Calculated properties

[r2SCAN] TiMo₃ (space group No. 225), external pressure of 5 GPa: length of lattice vector a = 6.246 Å, mass per unit volume = 9.150 g/cc, average distance from each atom to its closest neighbor = 2.705 Å, average distance from the Ti site to its 8 nearest neighbors = 2.705 Å
[r2SCAN] Ba₃Lu₂O₆(101) surface (space group No. 139), outermost layer LuO, subsurface O: isotropic surface stress f (tensile positive) = 1.4 N/m
[r2SCAN] YRuCo₂Ga₄ (space group No. 166), Zn_{Ga} defect (13-fold site), 1/16 substitution: DOS near EF (about ±0.4 eV) = 0.566 states/eV per atom
[r2SCAN] La₂RuPt₃Al₄ (space group No. 115): formation energy per atom = -1.08 eV/atom
[r2SCAN] TaNiSi (space group F-43m) (remark: doubtful: two programs disagree under PBEsol): EPC constant λ = 1.205
[SG4] Hf4AlC2Se (space group P-6m2), -0.75% biaxial strain in the (0001) plane: volume per atom = 15.7 A^3/atom
[r2SCAN] Ca₃Ga₂Ge₄ (space group No. 12): imaginary dielectric function ε2 (interband only) at 0.5 eV = 12, imaginary dielectric function ε2 (interband only) at 0.75 eV = 10, imaginary dielectric function ε2 (interband only) at 1 eV = 13, imaginary dielectric function ε2 (interband only) at 1.25 eV = 17, imaginary dielectric function ε2 (interband only) at 1.5 eV = 19, imaginary dielectric function ε2 (interband only) at 2 eV = 23
[r²SCAN+rVV10] MgCoSc₂SbI₄(0001) surface (space group No. 156), nonmagnetic calculation: E_surf = 0.11 J/m²